At the DFT (r2SCAN) level, a dilute Pd impurity in ruthenium dioxide (P42/mnm) (remark: it replaces Ru) shows a solution energy at the solubility limit of 0.54 eV, a volume change of the host lattice of 0.9 Å³ per solute atom and a solute magnetic moment of 0.1 Bohr magnetons.
According to DFT (r2SCAN), a dilute Al impurity in ScSbSe (P4/nmm) (remark: it replaces Sb) has a solution energy at the solubility limit of 1.16 eV and a volume change of the host lattice of -5.3 Å³ per solute atom.
At the DFT (r2SCAN) level, a dilute P impurity in TaSiAs (P4/nmm) (remark: it replaces As) shows a solution energy at the solubility limit of 0.17 eV and a volume change of the host lattice of -3.1 Å³ per solute atom.
According to DFT (r2SCAN), a dilute P impurity in lanthanum aluminum germanide (I41md) (remark: it replaces Ge) has a solution energy at the solubility limit of 0.95 eV and a volume change of the host lattice of -4.6 Å³ per solute atom.
At the r2SCAN+rVV10 level, a dilute Ni impurity in 1T-hafnium ditelluride (P-3m1) (remark: it replaces Hf) shows a solution energy at the solubility limit of 1.20 eV, a volume change of the host lattice of -7.5 Å³ per solute atom and a solute magnetic moment of 0.8 Bohr magnetons.
At the DFT (r2SCAN) level, the dilute Sc_Nb defect in Nb2B3 (Cmcm) shows a solution energy at the solubility limit of 0.15 eV and a volume change of the host lattice of 1.1 Å³ per solute atom.